Computed values

Within GGA-PBE, ordered AlAs0.5Sb0.5 (R3m, No. 160) (biaxial ε∥ = +1.5%, (0001) plane) is found to have a calculated Eg^dir of 0.290 eV.

Within rVV10, a nanosheet of 3R-MoSSe (R3m, No. 160) (1L) is found to have an energy of cleavage of 0.48 J m-2.